Simulation summary

Formula & Theory & Remark & Valence-band offset (film minus the substrate) [eV] & Conduction-band offset (film minus the substrate) [eV] & lab value \\
\hline
hexagonal GaN(0001)A deposited on cubic ZrO2(111), fit 2 & r²SCAN+rVV10 with HSE06 band edges & - & 1.63 & -0.170 & the interface of GaN with ZrO2: valence band offset 1 eV (GaN's edge is the higher, film, ZrO2 by atomic layer deposition, XPS), conduction band offset 1.2 eV (ZrO2's edge is the higher, film, ZrO2 by atomic layer deposition, XPS) \\
cubic CdS(110) deposited on tetragonal ZnSnAs2(110) & r²SCAN+rVV10 with HSE06 band edges & - & -1.42 & 0.0508 & - \\
orthorhombic As2O5(100) deposited on orthorhombic V2MoO8(010) & r²SCAN+rVV10 with HSE06 band edges & - & -1.71 & 0.13 & - \\
rhombohedral KNdTe2(10-14) deposited on cubic AlAs(110) & r²SCAN+rVV10 with HSE06 band edges & 4f levels left out & 0.36 & -0.04 & - \\